Computed values

Compound	Space group	Method	Result	observed
Ba2RhN	P4/mmm	r2SCAN+rVV10	shear modulus 23.8 GPa; Young's modulus 62.3 GPa; Poisson ratio 0.31; density 5.37 g/cm³; hydrostatic bulk modulus 49.7 GPa; universal anisotropy index 5.3	-
hexagonal Er2Rh12Ge7	P-6	r2SCAN	shear modulus 72 GPa; Young's modulus 191 GPa	-
CuB2O4	P42/mnm	r2SCAN+U	shear modulus 83 GPa; Young's modulus 220 GPa	-
tetragonal CaNdTe2	P4/nmm	r2SCAN+rVV10	shear modulus 29 GPa; Young's modulus 75 GPa	-
triclinic C30H24CoN8O10	P-1	r2SCAN+rVV10	shear modulus 13.6 GPa; Young's modulus 35.4 GPa; Poisson ratio 0.30; density 1.75 g/cm³; hydrostatic bulk modulus 19.7 GPa; universal anisotropy index 12	-
KMn(SeO4)2	P-1	r2SCAN	shear modulus 21.8 GPa; Young's modulus 53.5 GPa; Poisson ratio 0.23; density 3.56 g/cm³; hydrostatic bulk modulus 26.6 GPa; universal anisotropy index 1.2	-
Hf3Ni4Bi4	I-42m	r2SCAN	shear modulus 59.8 GPa; Young's modulus 151 GPa; Poisson ratio 0.27; density 11.5 g/cm³; hydrostatic bulk modulus 108 GPa; universal anisotropy index 0.02	-
triclinic TiGeF6	P1	r2SCAN	shear modulus 7 GPa; Young's modulus 17 GPa	-
triclinic Zr15TcO32	P1	r2SCAN	shear modulus 91 GPa; Young's modulus 239 GPa	-
orthorhombic CuBSe2	Pna21	r2SCAN	shear modulus 55.6 GPa; Young's modulus 140 GPa; Poisson ratio 0.26; density 5.69 g/cm³; hydrostatic bulk modulus 96.3 GPa; universal anisotropy index 0.16	-
monoclinic AgV4S8	Pm	r2SCAN+rVV10	shear modulus 30.2 GPa; Young's modulus 76.5 GPa; Poisson ratio 0.27; density 4.09 g/cm³; hydrostatic bulk modulus 48.9 GPa; universal anisotropy index 4.5	-
tetragonal ThBC	P4122	r2SCAN+rVV10	shear modulus 79 GPa; Young's modulus 199 GPa	-
trigonal CaZn2Sb2	P-3m1	r2SCAN+rVV10	shear modulus 18.6 GPa; Young's modulus 50.0 GPa; Poisson ratio 0.34; density 5.48 g/cm³; hydrostatic bulk modulus 52.1 GPa; universal anisotropy index 3.9	-
tetragonal Hf2Cu2In	P4/mbm	r2SCAN	shear modulus 54.0 GPa; Young's modulus 143 GPa; Poisson ratio 0.32; density 11.4 g/cm³; hydrostatic bulk modulus 133 GPa; universal anisotropy index 5.0	-
monoclinic FeNF2	C2/m	r2SCAN+U+rVV10	shear modulus 8.9 GPa; Young's modulus 23.1 GPa; Poisson ratio 0.30; density 2.79 g/cm³; hydrostatic bulk modulus 11.4 GPa; universal anisotropy index 20	-
monoclinic Fe2O3	C2/m	r2SCAN+U+rVV10	shear modulus 40 GPa; Young's modulus 106 GPa	Fe2O3 (R-3c): shear modulus = 91 GPa; Fe2O3 (hematite, R-3c): Young's modulus = 275 GPa
tetragonal CaIrCuSi2	I-4m2	r2SCAN	shear modulus 58.7 GPa; Young's modulus 152 GPa; Poisson ratio 0.30; density 7.12 g/cm³; hydrostatic bulk modulus 125 GPa; universal anisotropy index 0.46	-
tetragonal Sr2NbO4	I4/mmm	r2SCAN	shear modulus 68.2 GPa; Young's modulus 176 GPa; Poisson ratio 0.29; density 5.40 g/cm³; hydrostatic bulk modulus 141 GPa; universal anisotropy index 0.43	-
hexagonal CeNiZn	P-62m	r2SCAN	shear modulus 32 GPa; Young's modulus 85 GPa	-
rhombohedral GeSi3	R-3	r2SCAN	shear modulus 70 GPa; Young's modulus 164 GPa	-
AgCrP2Se6	C2	r2SCAN+rVV10	shear modulus 16.6 GPa; Young's modulus 42.3 GPa; Poisson ratio 0.28; density 4.96 g/cm³; hydrostatic bulk modulus 25.7 GPa; universal anisotropy index 3.2	-
orthorhombic Cd4Te3Se	Pmm2	r2SCAN+rVV10	shear modulus 14 GPa; Young's modulus 37 GPa	-
monoclinic MgZnAl3	P21/m	r2SCAN	shear modulus 19.1 GPa; Young's modulus 52.4 GPa; Poisson ratio 0.37; density 3.24 g/cm³; hydrostatic bulk modulus 65.9 GPa; universal anisotropy index 1.1	-
rhombohedral CaHf4CN4	R-3m	PBEsol	shear modulus 170 GPa; Young's modulus 409 GPa	-
triclinic Ba2GaHP4O14	P-1	r2SCAN+rVV10	shear modulus 34 GPa; Young's modulus 89 GPa	-
tetragonal LaMg2SnN	P4/mmm	r2SCAN	shear modulus 54.6 GPa; Young's modulus 133 GPa; Poisson ratio 0.22; density 5.13 g/cm³; hydrostatic bulk modulus 77.5 GPa; universal anisotropy index 0.97	-
cubic CaB6	Pm-3m	r2SCAN	shear modulus 92.3 GPa; Young's modulus 231 GPa	Young's modulus = 451.11 GPa (293 K)
tetragonal Nb2Co2InSb	I-42d	r2SCAN	shear modulus 82.8 GPa; Young's modulus 213 GPa; Poisson ratio 0.29; density 8.62 g/cm³; hydrostatic bulk modulus 167 GPa; universal anisotropy index 0.26	-
tetragonal NiTa2O6	P42/mnm	r2SCAN+U	shear modulus 95 GPa; Young's modulus 249 GPa	-
hexagonal Ca2AgZn2P3	P63/mmc	r2SCAN	shear modulus 42.9 GPa; Young's modulus 107 GPa; Poisson ratio 0.25; density 4.29 g/cm³; hydrostatic bulk modulus 70.1 GPa; universal anisotropy index 0.15	-
cubic Li2PdH6	Fm-3m	r2SCAN+rVV10	shear modulus 26 GPa; Young's modulus 61 GPa	-
rhombohedral BiGaTe2	R-3m	r2SCAN+rVV10	shear modulus 31.7 GPa; Young's modulus 74.8 GPa; Poisson ratio 0.18; density 7.32 g/cm³; hydrostatic bulk modulus 38.9 GPa; universal anisotropy index 1.8	-